Calculated properties

Compound  Space group  Method  Result
CsKNa₂Te₂  P3̄m1  HSE06 hybrid DFT  cell volume V 227.1 Å³; number of formula units Z 1
YLuFe₂In₄  Amm2  HSE06 hybrid DFT  cell volume V (16 atoms) 351.8 Å³
graphite (C)  P6₃/mmc  GFN1-xTB (tight binding)  cell volume V 34.18 Å³; number of atoms in the cell 4; volume per atom 8.545 Å³
KPCO  R3m  SevenNet-0 (machine-learned potential)  cell volume V (hexagonal axes, 12 atoms) 380.6 Å³; volume per atom 31.72 Å³
InGaAl2N4  Pm  DFT (PBEsol)  cell volume V 94.69 Å³; number of formula units Z 1
36H-SiC  P3m1  PET-OMAD-S+D3(BJ) (machine-learned potential)  cell volume V 732.0 Å³; number of atoms in the cell 72
YScN2  P4/mmm  DFT-LDA  cell volume V (Z = 1) 50.06 Å³; volume per atom 12.51 Å³
Nb₃Mn₃GeSiB  P6̄  r2SCAN meta-GGA  cell volume V (Z = 1) 123.8 Å³
BaNi₂GaSi  I4mm  MACE-MPA-0 (machine-learned potential)  cell volume V 205.5 Å³; number of atoms in the cell 10
Cs₂AgSiBr₅Cl  I4mm  DFT (PBEsol)  cell volume V (20 atoms) 587.4 Å³
zinc-blende GaN  F4̄3m  GFN1-xTB (tight binding)  cell volume V 103.3 Å³; number of formula units Z 4; volume per atom 12.91 Å³
CdAlBiS  R3m  DFT-LDA  cell volume V (hexagonal axes) 325.6 Å³; number of formula units Z 3